Simulation summary

Task: estimate the r2SCAN+U result for ZrV₃O₈ (space group Pc, monoclinic).
Answer: unit-cell volume 244.1 Å³ and number of formula units Z 2

Q: What does CHGNet 0.3.0 (machine-learned potential) give for SnSi₃ (space group P3m1, trigonal)?
A: The unit cell volume is 95.26 Å³, the number of formula units Z is 1 and the volume per atom is 23.81 Å³.

Q: What does r2SCAN give for CrMn₄Cu₂Al₅Si₆ (space group P4mm, tetragonal)?
A: The unit cell volume is 216.7 Å³ and the number of atoms in the cell is 18.

Task: estimate the GFN1-xTB (tight binding) result for GaAl₃As₃Bi (space group Pmm2, orthorhombic).
Answer: conventional cell volume 205.4 Å³, number of formula units Z 1 and volume per atom 25.67 Å³

Q: What does MACE-MPA-0 (machine-learned potential) give for Ru₄Rh₃Ni (space group P6̄m2, hexagonal)?
A: The conventional cell volume is 109.2 Å³ and the number of formula units Z is 1.

Q: What does PBEsol give for Tl₂TeO₂F₄ (space group I4/m, tetragonal)?
A: The conventional cell volume is 318.9 Å³, the number of atoms in the cell is 18 and the volume per atom is 17.72 Å³.

Q: What does PBEsol give for L12 FePd₃ (space group Pm3̄m, cubic)?
A: The volume of the conventional unit cell (Z = 1) is 55.98 Å³ and the volume per atom is 13.99 Å³.

Task: estimate the PBEsol result for rock-salt MgSe (space group Fm3̄m, cubic).
Answer: unit cell volume (8 atoms) 161.7 Å³

Q: What does r2SCAN give for SiP2O7 (space group P63/m)?
A: The unit cell volume is 231.6 Å³ and the number of atoms in the cell is 20.

Task: estimate the rev-vdW-DF2 result for KCuI₂ (space group I4̄2d, tetragonal) (remark: doubtful: it relaxed to a cell whose proportions differ from the given one's by over 8%).
Answer: cell volume (16 atoms) 561.9 Å³

Q: What does r2SCAN give for Sr₂YSnN₃ (space group C2/m, monoclinic)?
A: The unit cell volume (28 atoms) is 532.8 Å³.

Task: estimate the r2SCAN result for TiTaCo₄Ni₂ (space group Pmm2, orthorhombic) (remark: doubtful).
Answer: unit cell volume (Z = 1) 93.44 Å³ and volume per atom 11.68 Å³